Simulation summary

Q: What does r²SCAN+rVV10 give for Fd-3m Si(110) on Cmcm Sr2Ta2O7(010), fit 2?
A: The work of separation is 1.01 J m⁻², the smallest cross-interface atomic separation is 1.78 Å and the dipole-induced potential shift at the interface is 1.76 eV.

Q: What does r²SCAN+U give for CoFeSbO6 (space group P-31c)?
A: The paramagnetic Curie–Weiss temperature is -31 K.

Task: estimate the GGA-PBEsol result for Pb₄CdS₃Se₂ (space group I4/mmm) (uniaxial [001] strain of +1.2%).
Answer: average volume per atom 26.1 Å3/atom

Q: What does r2SCAN meta-GGA give for rocksalt tin monoarsenide?
A: The average Sn vibrational frequency ω_av is 94 cm^-1 and the average As vibrational frequency ω_av is 125 cm^-1.

Q: What does r²SCAN+rVV10 give for NaVO2(IO3)2·H2O (space group P21)?
A: The absolute value of eQV_zz/h at the vanadium nucleus is 5.83 MHz and the highest-frequency V NQR line is 1.18 MHz.

Task: estimate the r²SCAN+rVV10 result for Cu2SnS3 (space group Cc).
Answer: shear modulus 29 GPa and Young's modulus of elasticity 77 GPa

Task: estimate the HSE06 hybrid DFT result for the (110) SrB₄S₇ surface (space group Pmn2₁) (S-terminated, with Sr beneath, from the bulk band edges).
Answer: surface ionization energy 6.13 eV

Q: What does r²SCAN+rVV10 shifted to the HSE06 gap give for Sr₅InS₆ (space group C2/m)?
A: The n (λ = 589 nm, E at 38° to c) is 2.40, the real part of the refractive index at 589 nm with the electric field 19° off the a axis is 2.43 and the refractive index n_b at 589 nm is 2.47.